Simulation summary

Q: What does r²SCAN give for orthorhombic LaIrSb3 (110) in Pbcm, no. 57?
A: The surface formation energy is 0.9 J/m².

Q: What does r2SCAN+rVV10 give for triclinic Hg6Cd11SnSe6S12 (1-10) in P1, no. 1?
A: The surface formation energy is 0.3 J/m².

Task: estimate the PET-OMat-S (machine-learned potential) result for the (110) surface of TaNbCrFe in P4mm (4.3 Å film).
Answer: surface formation energy 2.3 J/m²

Q: What does r²SCAN give for hexagonal ErGaO3 (10-10) in P63cm, no. 185?
A: The surface formation energy is 1.2 J/m².

Q: What does r2SCAN+rVV10 give for monoclinic Sb2SeS2 (101) in C2/m, no. 12?
A: The surface formation energy is 0.2 J/m².

Task: estimate the r²SCAN result for rhombohedral BaSr2MnPHF4 (01-15) in R3m, no. 160 (remark: may be polar).
Answer: surface formation energy 0.6 J/m²

Task: estimate the r²SCAN result for a (101) slab of orthorhombic NaUO2(BO3) in Pbcm, no. 57 (outermost layer 2 O (out of NaO3), subsurface O (out of OB), B (out of OB), NaO (out of NaO3) and U).
Answer: surface formation energy 0.6 J/m²

Q: What does r²SCAN give for α-PbO2-type manganous fluoride (111)?
A: The surface formation energy is 0.6 J/m².

Task: estimate the r²SCAN result for orthorhombic MgPd3Sn (100) in Cmcm, no. 63.
Answer: surface formation energy 1.1 J/m²

Q: What does r2SCAN+D3(BJ) give for a (110) slab of monoclinic bismuth pyrotitanate (Bi2Ti2O7) in C2/m, no. 12 (11.2 Å thick film)?
A: The surface formation energy is 0.7 J/m².

Q: What does r²SCAN give for hexagonal Sc3Ru3BP2 (10-10) in P-62m, no. 189 (16.9 Å thick film)?
A: The surface formation energy is 2.2 J/m².

Q: What does r²SCAN give for stannite CuZn2InS4 (101) in I-42m, no. 121 (outermost layer half a plane of Cu, subsurface S)?
A: The surface formation energy is 0.6 J/m².

Q: What does GGA-PBEsol give for hexagonal ReB (21-30) in P-6m2, no. 187?
A: The surface formation energy is 3.8 J/m².

Q: What does HSE give for trigonal CsRbPtC2 (11-20) in P3m1, no. 156 (5.5 Å thick film)?
A: The surface formation energy is 0.2 J/m².

Q: What does r²SCAN give for perovskite LaTmO3 (010) (outermost layer half a plane of LaO, subsurface O)?
A: The surface formation energy is 1.7 J/m².

Task: estimate the BLYP result for trigonal BaGa2Ge2 (10-11) in P-3m1, no. 164 (13.4 Å thick film) (remark: doubtful: it includes the strain energy of another functional's geometry).
Answer: surface formation energy 0.2 J/m²